crystal	space group	theory	result
anti-CdI2-type Ti$_2$O	P$\bar{3}$m1	DFT (LDA)	unit-cell volume (3 atoms) 34.87 Å³
monoclinic Sn$_4$S$_6$TeSe	Pm	r2SCAN+D3(BJ)	unit-cell volume 298.7 Å³; number of atoms in the cell 12
monoclinic Co$_2$PtNiSi$_4$	Pm	PET-OMat-S (machine-learned potential)	unit-cell volume (8 atoms) 102.2 Å³
monoclinic MgAs$_2$P$_2$	P2$_1$/c	WC	unit-cell volume (Z = 2) 213.0 Å³
orthorhombic Ta$_5$Ru	Cmmm	DFT (r2SCAN)	unit-cell volume 205.5 Å³; number of formula units Z 2
monoclinic Si$_3$GeCSn	Cm	PET-OMat-S (machine-learned potential)	unit-cell volume 460.9 Å³; number of formula units Z 4; volume per atom 19.20 Å³
zinc-blende GaN	-	DFT (PBEsol)	unit-cell volume (8 atoms) 90.96 Å³; volume per atom 11.37 Å³
Al2Ga2P3As	P3m1	GFN1-xTB (tight binding)	unit-cell volume (8 atoms) 176.5 Å³